Simulation summary

r2SCAN+U predicts that NiRhF6 (#149) has an energy above hull of 15 meV/atom and a density of 4.99 g/cm³.
r²SCAN gives Br incorporated on the Se sublattice (Br_Se) (site 2 of 3) in a sheet of NiTa2Se6 (1 in 18) a density of states within about 0.4 eV of the Fermi level of 0.199 states/eV per atom.